quartz-type BAsO4 [P3121] by r²SCAN -> field gradient Vzz (B) 0.057 ×10²¹ V/m², field gradient's asymmetry (B) 0.84, quadrupole coupling size (B) 0.056 MHz, highest NQR line (B) 0.031 MHz, field gradient Vzz (As) 3.75 ×10²¹ V/m², field gradient's asymmetry (As) 0.15
GaScCa2O [P4/mmm, no. 123] by r²SCAN -> field gradient Vzz (O) 2.46 ×10²¹ V/m², field gradient's asymmetry (O) 0.00, quadrupole coupling size (O) 1.52 MHz, highest NQR line (O) 0.457 MHz